| Formula | Symmetry | Case | Theory | Result | observed |
|---|---|---|---|---|---|
| Sc2CoRh3Sn2 | Fmmm | -1.5% uniaxial deformation along [100] | PBEsol+DMFT | Sommerfeld coefficient 15.632 mJ/(mol K²) | - |
| SrFeAlO4 | I-4 | - | r²SCAN+U | heat capacity at 50 K and constant volume 28.0 J/(mol K); heat capacity at 100 K and constant volume 60.9 J/(mol K); heat capacity at 200 K and constant volume 104.3 J/(mol K); heat capacity at 298 K and constant volume 130.2 J/(mol K); heat capacity at 600 K and constant volume 159.6 J/(mol K); heat capacity at 1000 K and constant volume 168.7 J/(mol K) | - |
| AlB2-type VB2 | P6/mmm | - | PBEsol+DMFT | Sommerfeld coefficient 3.552 mJ/(mol K²) | Sommerfeld coefficient = 4.83 mJ/(mol K²) |
| CaV2O4 | C2221 | - | r²SCAN+U | vib. entropy (50 K) 2.8 J/(mol K); vib. entropy (100 K) 17.5 J/(mol K); vib. entropy (200 K) 66.5 J/(mol K); vib. entropy (298 K) 113.4 J/(mol K); vib. entropy (600 K) 218.4 J/(mol K); vib. entropy (1000 K) 303.8 J/(mol K) | - |
| Sc2NiTl | P4/mmm | - | PBEsol+DMFT | Sommerfeld coefficient 5.568 mJ/(mol K²) | - |
| Cu3Zn2 | R-3m | - | r2SCAN meta-GGA | E_hull 49 meV atom⁻¹; cohesive energy (E_coh) 2.97 eV/atom; DOS at the Fermi level 0.27 per eV per atom; bare electronic specific heat coefficient γ 3.25 mJ/(mol K²); mass per unit volume 8.68 g/cm³ | - |
| Ba6Ga2NF | Fm-3m | - | r²SCAN+rVV10 | E_hull 32 meV atom⁻¹; cohesive energy (E_coh) 3.51 eV/atom; DOS at the Fermi level 0.59 per eV per atom; bare electronic specific heat coefficient γ 14.0 mJ/(mol K²); mass per unit volume 5.07 g/cm³ | - |
| Al4SbAs3 | P-43m | - | r²SCAN+rVV10 | vib. entropy (50 K) 22.4 J/(mol K); vib. entropy (100 K) 69.6 J/(mol K); vib. entropy (200 K) 158.4 J/(mol K); vib. entropy (298 K) 224.8 J/(mol K); vib. entropy (600 K) 356.0 J/(mol K); vib. entropy (1000 K) 455.2 J/(mol K) | - |
| Zr3TiGe2 | Fmm2 | - | PBEsol+DMFT | Sommerfeld coefficient 9.294 mJ/(mol K²) | - |
| CoRuAl | I4mm | - | PBEsol+DMFT | Sommerfeld coefficient 21.333 mJ/(mol K²) | - |
| LaFeSnN | P4/nmm | - | PBEsol+DMFT | Sommerfeld coefficient 71.28 mJ/(mol K²) | - |
| HfZr2Ni3PdAs4 | Pm | - | r2SCAN meta-GGA | E_hull 38 meV atom⁻¹; cohesive energy (E_coh) 5.14 eV/atom; DOS at the Fermi level 0.14 per eV per atom; bare electronic specific heat coefficient γ 3.6 mJ/(mol K²); mass per unit volume 8.55 g/cm³; ΔEf with SOC -0.844 eV/atom | - |
| TaNbMn | Imma | - | PBEsol+DMFT | Sommerfeld coefficient 14.379 mJ/(mol K²) | - |
| PdPt2Zn | P4/mmm | - | r2SCAN meta-GGA | E_hull 24 meV atom⁻¹; cohesive energy (E_coh) 4.58 eV/atom; DOS at the Fermi level 0.97 per eV per atom; bare electronic specific heat coefficient γ 9.16 mJ/(mol K²); mass per unit volume 15.88 g/cm³; ΔEf with SOC -0.335 eV/atom | - |
| Pd6Ag3AuSn2 | Cm | - | PBEsol+DMFT | Sommerfeld coefficient 7.87 mJ/(mol K²) | - |
| Ca2Cu6Ge5 | I4/mmm | - | r2SCAN meta-GGA | E_hull 32 meV atom⁻¹; cohesive energy (E_coh) 3.90 eV/atom; DOS at the Fermi level 0.32 per eV per atom; bare electronic specific heat coefficient γ 10.0 mJ/(mol K²); mass per unit volume 6.33 g/cm³ | - |